Simulation summary

Q: What does r2SCAN meta-GGA give for CsRh2As2 (space group I4/mmm, No. 139)?
A: The magnetic moment is 0.00 μB/formula unit.

Q: What does r2SCAN meta-GGA give for ZnMnS2 (space group I-42d, No. 122)?
A: The M_tot per f.u. is 0.00 μ_B.

Task: estimate the r2SCAN+rVV10 result for BaMgBi2 (space group I4/mmm, No. 139).
Answer: net magnetic moment 0.00 μB per formula unit

Q: What does r2SCAN meta-GGA give for CaIrAs (space group Pmc21)?
A: The magnetic moment per formula unit is 0.00 μB.

Task: estimate the r2SCAN meta-GGA result for CsNaZrF6 (space group F-43m, No. 216).
Answer: total spin moment 0.00 μB per formula unit

Task: estimate the r2SCAN+rVV10 result for cinnabar-type HgSe (space group P3121, No. 152).
Answer: total magnetic moment 0.00 μB/formula unit

Q: What does r2SCAN meta-GGA give for LiAuS2 (space group P-1, No. 2)?
A: The magnetic moment is 0.00 μB/formula unit.

Task: estimate the r2SCAN meta-GGA result for In3SbO7 (space group P-1, No. 2).
Answer: net magnetic moment 0.00 μB per formula unit

Task: estimate the r2SCAN+rVV10 result for Ag12Ti5SnS18 (space group P21, No. 4).
Answer: magnetic moment 0.00 μB per formula unit

Q: What does r2SCANh give for GeNbWO5N (space group Cc, No. 9)?
A: The total magnetic moment is 0.00 μB per formula unit.

Q: What does r2SCAN meta-GGA give for CaPd2Cd2 (space group I4/mmm, No. 139)?
A: The net magnetic moment is 0.00 μB/formula unit.

Task: estimate the optB88-vdW result for Y2Mn4SnSi3 (space group Amm2, No. 38) (remark: another spin order may be lower).
Answer: total magnetic moment 7.19 μB per formula unit